{"compound": "Sr2AgZn", "space_group": "Amm2", "method": "rev-vdW-DF2", "bulk elastic modulus [GPa]": 28}
{"compound": "ZrAuIn", "space_group": "F-43m", "system": "(311) surface, ending in half a plane of Au over In", "method": "DFT-r2SCAN", "electron work function [eV]": 4.07}
{"compound": "CsSrMnS4", "space_group": "P21/m", "method": "r²SCAN+rVV10", "theoretical electronic band gap [eV]": 0.65}
{"compound": "MnCu", "space_group": "P4/mmm", "method": "LDA (VWN)", "net magnetization [Bohr magnetons per atom]": 0.00}
{"compound": "scheelite-type YAsO4", "space_group": "I41/a", "method": "DFT-r2SCAN", "11 component of the elastic stiffness tensor in Voigt notation [GPa]": 278, "12 component of the elastic stiffness tensor in Voigt notation [GPa]": 130, "13 component of the elastic stiffness tensor in Voigt notation [GPa]": 101, "33 component of the elastic stiffness tensor in Voigt notation [GPa]": 228, "44 component of the elastic stiffness tensor in Voigt notation [GPa]": 71.9, "66 component of the elastic stiffness tensor in Voigt notation [GPa]": 98.8}
{"compound": "ScCuGa", "space_group": "C2/m", "method": "DFT-r2SCAN", "modulus of elasticity in shear [GPa]": 60.4, "Young's modulus of elasticity [GPa]": 152, "Poisson ratio (ν)": 0.26, "mass per unit volume [g/cm³]": 6.01, "bulk modulus (K) [GPa]": 103, "AU": 0.23}
{"compound": "KAg2LaCl6", "space_group": "R3", "method": "r²SCAN+rVV10", "convex hull distance ΔE_hull [meV per atom]": 81, "cohesive energy [eV atom⁻¹]": 3.75, "mass per unit volume [g/cm³]": 3.63}
{"compound": "CuSi", "space_group": "Immm", "method": "DFT-r2SCAN", "V/N [Å³/atom]": 13.8}